Simulation summary

compound, symmetry, system, measured, theory, remark, result
ZrNb3Ga2C2, P3m1, "neutral point defect V_Nb, Wyckoff position 1b at (1/3, 2/3, 0.5), in the Nb-rich limit", -, DFT-r2SCAN, -, unrelaxed E_form 3.97 eV; net moment change 0.0 μ_B
Sn4O(PO4)2, P21/c, -, -, r2SCAN with spin–orbit coupling, -, SOC-induced valence-band spin splitting 0.00 meV; spin-splitting parameter α of the valence band 0.00 eV Å; spin splitting of the conduction band 0.00 meV; conduction-band spin-splitting coefficient α 0.00 eV Å
Ir2AgSn4, R-3m, -, -, DFT-r2SCAN, -, ⟨V_Bader⟩(Ir) 23.5 Å³; ⟨V_Bader⟩(Ag) 21.1 Å³; ⟨V_Bader⟩(Sn) 20.6 Å³
Ba5Ca, C2/m, -, -, DFT-r2SCAN, -, elastic constant C46 -0.1 GPa
monoclinic hafnia, -, Ti_Hf-H_i pair, -, PBE0, -, donor level (+/0) above Ev 3.71 eV; transition level (0/2-) above Ev 4.78 eV; triple acceptor level (2-/3-) above Ev 5.88 eV
clinopyroxene SrCoGe2O6, -, -, -, r2SCAN+U, -, square root of the per-axis mean-square displacement (MSD) of Sr at 0 K 0.040 Å; square root of the per-axis mean-square displacement (MSD) of Co at 0 K 0.041 Å; square root of the per-axis mean-square displacement (MSD) of Ge at 0 K 0.035 Å; square root of the per-axis mean-square displacement (MSD) of O at 0 K 0.057 Å
U2Mn2C3, C2/m, -, -, "r2SCAN, from the optical spectrum", -, Drude plasma frequency 1.60 eV
rock-salt indium(III) phosphide, -, +1.6% [110] uniaxial strain, "unstrained InP (phase not stated): band gap = 1.34 eV (direct, optical)", HSE03, -, theoretical electronic band gap 0.0 eV
Mg8Pd2Zn, Cm, -, -, DFT-r2SCAN, -, main component Vzz of the EFG tensor at Zn 2.33 ×10²¹ V/m²; zinc electric field gradient (EFG) asymmetry parameter 0.80; size of the Zn NMR quadrupolar coupling CQ 6.88 MHz; Zn NQR frequency ν_NQR (highest line) 1.88 MHz
Al5Ga3Ge4O20, P1, -, -, DFT-PBEsol, doubtful, strong-absorption onset (α = 10 μm⁻¹) 4.902 eV
In3AlP2Sb2, Pmm2, -, -, GW (G0W0@HSE06), -, theoretical electronic band gap 0.9 eV
LiLa3SiS7, P63, (10-10) face, -, DFT-r2SCAN, -, E_vac − E_VBM 5.6 eV
Mg2Cu3Ga2, C2/m, -, -, DFT-r2SCAN, -, "color coordinate L* 87; CIELAB a* -3; colour coordinate b* 5; CIE 1976 a,b chroma 5"
YScZn, P63/mmc, -, -, DFT-r2SCAN, -, reflectance at a wavelength of 450 nm 39 %; reflectance at a wavelength of 550 nm 37 %; reflectance at a wavelength of 633 nm 46 %; reflectance at a wavelength of 650 nm 50 %
La2OSeF2, R-3m, holes, -, HSE06 with spin–orbit coupling, -, Seebeck coefficient α for a doping density of 1e+18/cm³ at 300 K 522 μV/K; Seebeck coefficient α for a doping density of 1e+19/cm³ at 300 K 325 μV/K; Seebeck coefficient α for a doping density of 1e+20/cm³ at 300 K 144 μV/K; Seebeck coefficient α for a doping density of 1e+21/cm³ at 300 K 39 μV/K
Y4GaAlN6, C2/m, -, -, DFT-r2SCAN, -, directionally averaged hole effective mass (harmonic mean) 0.538 m_0